ordered W0.5Mo0.5Al (Pmmm)
functional: optB88-vdW
lowest optical-branch frequency at the BZ center (negative for an imaginary mode): -107.6 1/cm